{"formula": "CaMgIn4S8", "sg": "R3m, #160", "case": "at T = 300 K", "xc": "r2SCAN", "median heat-carrier MFP [nm]": 43, "v_median of heat-carrying phonons [km/s]": 2.4, "τ_median of heat-conducting phonons [ps]": 18}
{"formula": "Al2SeS2", "sg": "I41md", "case": "at 600 K", "xc": "r²SCAN+rVV10", "median heat-carrier MFP [nm]": 45, "v_median of heat-carrying phonons [km/s]": 2.5, "τ_median of heat-conducting phonons [ps]": 19}